{"compound": "K5LiS6", "space_group": "Amm2", "method": "DFT-PBE", "conventional cell volume [Å³]": 721.9, "number of atoms in the cell": 24}
{"compound": "rhombohedral In", "space_group": "R-3m, #166", "method": "DFT-PBE", "unit cell volume (hexagonal axes) [Å³]": 82.65, "number of atoms in the cell": 3}
{"compound": "tetragonal Fe3GaAl2", "space_group": "P4/mmm, #123", "method": "DFT (LDA)", "unit-cell volume [Å³]": 67.13, "number of formula units Z": 1, "volume per atom [Å³]": 11.19}
{"compound": "hexagonal Y3RuAl3Si2", "space_group": "P-62m, #189", "method": "DFT (r2SCAN)", "unit cell volume [Å³]": 174.8, "number of formula units Z": 1}
{"compound": "cubic TiCo2Mn", "space_group": "Fm-3m, #225", "method": "DFT (LDA)", "unit cell volume [Å³]": 182.9, "number of atoms in the cell": 16, "volume per atom [Å³]": 11.43}
{"compound": "cubic Nd3Au3As4", "space_group": "I-43d, #220", "method": "DFT (r2SCAN)", "unit cell volume [Å³]": 912.4, "number of atoms in the cell": 40}
{"compound": "orthorhombic SbInO3", "space_group": "Pnma, #62", "method": "DFT-PBEsol", "unit-cell volume [Å³]": 265.9, "number of formula units Z": 4}
{"compound": "triclinic Al4S4BrClI2", "space_group": "P1, #1", "method": "r2SCAN+D3(BJ)", "unit cell volume [Å³]": 337.5, "number of formula units Z": 1}